{"formula": "LiC5H3O2N4·2H2O", "sg": "P1", "case": "holes", "xc": "r2SCAN+SOC", "remark": "The holes are so heavy that they may hop rather than move in bands, which the calculation assumes", "peak τ-scaled power factor σS²/τ at 300 K [×10¹⁰ W/(m K² s)]": 6.3, "peak τ-scaled power factor σS²/τ at 600 K [×10¹⁰ W/(m K² s)]": 5.2, "peak τ-scaled power factor σS²/τ at 900 K [×10¹⁰ W/(m K² s)]": 3.9}
{"formula": "CaY2Bi2", "sg": "P4/mbm", "xc": "r2SCAN+rVV10", "CIE L*": 68, "redness (a*)": 3, "b*": -1, "colour coordinate C* (CIELAB)": 3}
{"formula": "SnGe2O6", "sg": "P321", "xc": "r²SCAN", "formation enthalpy [eV/atom]": -1.82}
{"formula": "K2SnO2", "sg": "P2_12_12_1", "xc": "r²SCAN", "NLO coefficient d_powder [pm/V]": 1.78, "maximum SHG coefficient d for parallel pump and harmonic polarizations [pm/V]": 2.43, "Miller's delta [pm/V]": 0.112}
{"formula": "Sr2Ca", "sg": "R-3m", "xc": "r²SCAN", "a [angstrom]": 4.181, "cell length c [angstrom]": 30.98, "density [g/cm3]": 2.287, "average distance from each atom to its closest neighbor [angstrom]": 4.142}
{"formula": "AgAu3Zn4", "sg": "R-3m", "xc": "r²SCAN", "modulus of elasticity in shear [GPa]": 23.3, "modulus of elasticity [GPa]": 65.8, "Poisson's coefficient ν": 0.41, "density [g/cm3]": 12.8, "hydrostatic bulk modulus [GPa]": 126, "Ranganathan–Ostoja-Starzewski anisotropy index": 9.2}
{"formula": "Ba2GeTe2Se2", "sg": "P2_1/m", "case": "N dopant on a Se site (N_Se)", "xc": "r2SCAN+rVV10 with HSE06 band edges", "remark": "further charges may be stable", "number of singly occupied orbitals in the 0 charge state": 1, "number of singly occupied orbitals in the -1 charge state": 0.00}
{"formula": "Al3B4N6As", "sg": "R3m", "case": "-0.8% (0001) biaxial strain", "xc": "r²SCAN", "a [angstrom]": 2.906, "cell length c [angstrom]": 50.88, "density [g/cm3]": 3.792, "average distance from each atom to its closest neighbor [angstrom]": 1.655, "shortest As–X distance (X in the first shell) [angstrom]": 1.936, "(0001) out-of-plane strain [%]": 0.298}